Computed values

Calculations on Rb₂PdSSe in C2/m (C2/m configuration, 50% heteroatomic pairs) with DFT (PBEsol) (remark: doubtful) yield a CBM effective mass of 0.67 m_e.

Calculations on InC in Pma2 with r2SCAN+rVV10 yield a ΔHf of 0.01 eV/atom.

With DFT (PBEsol), we obtain for a germanium dopant on a zinc site (site 1 of 2) in trizinc divanadate in Cmce (1 out of 6) a calculated energy gap between occupied and unoccupied states of 1.323 eV.

With r2SCAN meta-GGA, we obtain for TaMn₃ in R3̄m a volume of 13.9 Å3/atom.

Calculations on Ti₄TaW₃Al₂ in P4mm with MACE-MPA-0 (machine-learned potential) yield an elastic stiffness constant C44 of 73.56 GPa, a Poisson's ratio (Voigt–Reuss–Hill average) of 0.306, a polycrystalline longitudinal sound velocity of 4.964 km s⁻¹, a transverse elastic wave velocity in the polycrystal of 2.622 km s⁻¹ and a Debye characteristic temperature from elastic data of 343.5 K.

Calculations on SrAg₂SiSe₃S in P1 with r2SCAN+rVV10 yield an energy separation between the two highest valence bands of 1.68 eV.

With r2SCAN+rVV10, we obtain for Cu₂ZnGeSe₄ (001) (I4̄2m) with a TmTl (100) (Pm3̄m) overlayer a shortest interatomic distance across the interface of 2.67 angstrom and an interface dipole Δ of -0.97 eV.

Calculations on Y₃FeSi₃ in C2/m with r2SCAN meta-GGA yield a ΔHf of -0.75 eV/atom.

Calculations on a (112̄0)-oriented surface of CdHg₄Se₂Te₃ in R3m (4.5 Å slab) with r2SCAN meta-GGA yield a γ_surf of 0.14 J m⁻².

With r2SCAN meta-GGA, we obtain for Fe₃ZnAl₄ in P4/mmm (remark: metallic, and in good metals electrons carry most of the heat) a B/G ratio of 1.59, a longitudinal wave velocity of 6.59 km s⁻¹, a vt of 3.86 km s⁻¹, a vm of 4.28 km s⁻¹, a Debye temperature of 540 K and a minimum lattice thermal conductivity κ_min of 1.4 W/m·K.

Calculations on LiCrCl₄ in Imma with HSE06 hybrid DFT yield a calculated minimum vertical gap between the valence and conduction bands of 3.51 eV.

Calculations on HfNi₄Cd in F4̄3m with DFT (PBEsol) yield a ΔHf of -0.38 eV/atom.

Calculations on NiAgCu₆ in Pmm2 (+2% biaxial strain parallel to (010)) with r2SCAN meta-GGA yield a volume of 12.4 Å3/atom.

With r2SCAN+U, we obtain for CeTiO₃Cl in C2/m an E_above_hull of 6 meV atom⁻¹ and a mass density of 4.61 g/cc.

Calculations on CaMgNb₂O₆ in P4₂/nmc (double counting: following, bands: pbesol, kelvin: 600) with PBEsol+DMFT at 600 K, paramagnetic yield a DMFT bandgap Eg in the PM phase of 0.0 eV, a m*/m_band (DMFT) of 1.48, a γ_DMFT per f.u. of 18.7 mJ/(mol K²), a largest screened local moment along one axis from paramagnetic DMFT of 0.38 μB and a maximum root-mean-square z component of the instantaneous local moment in DMFT of 1.50 μB.

With r2SCAN+rVV10 and r2SCAN, we obtain for Sr₂MgSb₂ in Cmc2₁ a stiffness coefficient c11 of 82.1 GPa, a stiffness coefficient c12 of 26.5 GPa, a stiffness coefficient c13 of 25.2 GPa, a stiffness coefficient c22 of 61.4 GPa, a stiffness coefficient c23 of 23.8 GPa and a stiffness coefficient c33 of 37.9 GPa.

Calculations on Zr₂Pd₂Au in Cmcm with r2SCAN meta-GGA yield a Zr 4d PDOS per atom integrated over occupied states of 3.0, an occupied Zr 4d band center relative to the Fermi level of -2.58 eV, a Pd 4d PDOS per atom integrated over occupied states of 9.2, an occupied Pd 4d band center relative to the Fermi level of -3.57 eV, an Au 5d PDOS per atom integrated over occupied states of 9.5 and an occupied Au 5d band center relative to the Fermi level of -5.26 eV.

Calculations on La₂LuSe₃ in P3̄m1 with r2SCAN+rVV10 yield a minimum Lu–Se interatomic distance of 2.82 angstrom and a minimum La–Se interatomic distance of 3.00 angstrom.

Calculations on HfRu₆Al₅ in Immm with r2SCAN meta-GGA yield a density of states at the Fermi level with spin-orbit coupling of 0.76 per eV per atom and a cohesive energy per atom with spin-orbit coupling (SOC) of 5.79 eV/atom.

Calculations on Li₂SrGeO₂S₂ in C2 with r2SCAN meta-GGA yield a magnitude of the S quadrupole coupling constant of 21.9 MHz and a highest zero-field quadrupole resonance frequency of the S nuclei of 11.0 MHz.

Calculations on CsErZnTe₃ in Cmcm with HSE06 hybrid DFT (remark: 4f levels left out) yield a calculated minimum vertical gap between the valence and conduction bands of 2.10 eV, a calculated Eg (with SOC) of 1.85 eV and a calculated direct band gap with SOC of 1.87 eV. When it is measured, the band gap is 2.12 eV (approximate value) and the band gap is 2.12 eV (orthorhombic, approximate).

With r2SCAN+rVV10, we obtain for silicon ditelluride in P2₁/c a volume of 33.7 Å3/atom.

With r2SCAN meta-GGA, we obtain for Sc₂CrRe₃ in R3̄m a density of states at the Fermi level with spin-orbit coupling of 0.44 per eV per atom.

Calculations on Ti6Nb3Pd in P21/m with r2SCAN meta-GGA yield a minimum Ti–Pd interatomic distance of 2.72 angstrom, a minimum Ti–Nb interatomic distance of 2.74 angstrom and a shortest Ti–Ti distance of 2.79 angstrom.